Task: estimate the DFT (r2SCAN) result for CeMnH5 (space group Cmcm).
Answer: net magnetic moment 0.00 μB per atom

Q: What does DFT (PBEsol) give for TiIrRuGe (space group I-4m2) (on the lattice of TiIrCoGe)?
A: The lowest optical phonon at the zone centre (negative if imaginary) is 124.2 cm⁻¹.